Simulation summary

crystal; space group; functional; intrinsic S at room temperature (DOS scattering model) [μV/K]; intrinsic S at T = 600 K (DOS scattering model) [μV/K]; intrinsic S at T = 900 K (DOS scattering model) [μV/K]
HgAs2; P-3m1; HSE06+SOC; -166; -112; -75